[r2SCAN+rVV10] Lu₂GeS₄ [C2/m, #12]: calculated band-gap energy = 1.88 eV
[HSEsol] Zr₄I₅Br₃ [Pm, #6]: calculated band-gap energy = 0.65 eV
[r²SCAN] TaSiGe₂ [R3̄m, #166]: calculated band-gap energy = 0.00 eV
[HSE] MgBaAsH [P4/nmm, #129]: calculated band-gap energy = 1.99 eV
[HSE06@PBE] Al₂SeS [P3m1, #156], fixed Ga₂SeS cell: calculated band-gap energy = 1.81 eV
[r2SCAN+U] MnCa₃NaO₅ [C2/m, #12]: calculated band-gap energy = 1.52 eV
[PBE+D3(BJ)] cubic lithium iodide: calculated band-gap energy = 4.26 eV; vs experiment: band gap 5.9 eV
[PBEsol+D3] gallium(III) arsenide [Fm3̄m, #225], fixed InAs cell: calculated band-gap energy = 0.00 eV; vs experiment: unstrained GaAs (cubic, F-43m): band gap 1.4 eV (298 K)
[HSE] GaTlCs₂F₆ [Fm3̄m, #225]: calculated band-gap energy = 6.09 eV
[DFT-LDA] NbRu2Al [Fm-3m]: calculated band-gap energy = 0.00 eV
[GLLB-SC] hexagonal GST-147 [P3̄m1, #164], ε_biax = -1% in the (0001) plane: calculated band-gap energy = 0.45 eV; vs experiment: GeSb4Te7 (amorphous): optical gap 0.5 eV (film, optical transmission)
[HSE] CoCu₂Sr₂O₂Se₂ [I4/mmm, #139]: calculated band-gap energy = 2.22 eV
[PBE+D3] Na2O [Fm-3m]: calculated band-gap energy = 2.03 eV
[r²SCAN] AlHTe [Cmc21]: calculated band-gap energy = 3.21 eV
[DD-RSH-CAM with spin-orbit coupling] KTl2BSe3 [P21/m]: calculated band-gap energy = 1.90 eV
[GGA-PBEsol] V₄CrN₅ [R3̄m, #166], at 8 gigapascals: calculated band-gap energy = 0.00 eV